Computed values

formula	symmetry	theory	remark	result
cubic Rb₃AsS₃	P2₁3, #198	r2SCAN+rVV10	-	unit cell volume (Z = 4) 907.8 Å³; volume per atom 32.42 Å³
orthorhombic TaPd₂	Fmmm, #69	PBEsol	doubtful: it relaxed to a cell whose proportions differ from the given one's by over 8%	cell volume V (Z = 4) 186.3 Å³
Ba2GaSe	Cmcm	PET-OMAD-S (machine-learned potential)	-	cell volume (16 atoms) 569.8 Å³
rhombohedral Ti₂AlC	R-3m, #166	HSE06	-	volume of the unit cell (hexagonal axes) 165.2 Å³; number of atoms in the cell 12
In2Si2O7	Fd-3m	GAM	-	volume of the conventional unit cell (Z = 8) 871.2 Å³
monoclinic C₈H₄Cl₂O₂	C2/c, #15	r2SCAN+D3(BJ)	-	volume of the conventional unit cell 773.3 Å³; number of atoms in the cell 64
rhombohedral Li₆BeV₃O₃H₆F₂₃	R3, #146	HSE06	-	unit-cell volume (hexagonal axes) 2706 Å³; number of formula units Z 3
β-Al₂TiO₅	-	r2SCAN+U	-	unit-cell volume 325.4 Å³; number of atoms in the cell 32